{"compound": "In2Pd3Sb", "space_group": "Cmcm, #63", "method": "r²SCAN", "average Bader volume of Pd [Å³]": 20.0, "average Bader volume of In [Å³]": 19.6, "average Bader volume of Sb [Å³]": 22.3}
{"compound": "In2PSb", "space_group": "C2/m", "method": "PET-OMat-S (machine-learned potential)", "atomic volume [Å³/atom]": 25.1}
{"compound": "HfScO", "space_group": "P4/nmm, #129", "method": "r²SCAN", "out-of-plane (c-axis) ρλ product [10⁻¹⁶ Ω m²]": 12.73}
{"compound": "CuRh2Mo", "space_group": "Pmmm, #47", "method": "GGA-PBEsol", "Poisson's ratio νH in the Hill approximation": 0.301, "polycrystalline longitudinal elastic wave velocity vl [km/s]": 6.141, "aggregate shear-wave velocity VS [km/s]": 3.274, "elastic-constant Debye temperature TD [K]": 458.1}
{"compound": "La2NiIr4Ga3", "space_group": "P-4m2", "method": "r²SCAN", "electronic density of states N(EF) with SO coupling [per eV per atom]": 0.51}
{"compound": "Na3Li(SO4)2·6H2O", "space_group": "R3c, #161", "method": "GGA-PBEsol", "isotropic shear modulus [GPa]": 15.7, "E (polycrystalline average) [GPa]": 40.6, "polycrystalline Poisson's ratio ν": 0.289, "C11 [GPa]": 55.9, "C12 [GPa]": 22.6, "C13 [GPa]": 19.5}
{"compound": "rhombohedral RbLuS2(0001) on a hexagonal GaS(0001) substrate", "method": "r²SCAN+rVV10", "work of separation [J m⁻²]": 0.186, "smallest cross-interface atomic separation [Å]": 3.44, "interface dipole potential [eV]": -1.95}
{"compound": "Ag2MnPdCl6", "space_group": "R3", "method": "r²SCAN+U", "hull distance [meV atom⁻¹]": 43, "theoretical density [g cm⁻³]": 4.45}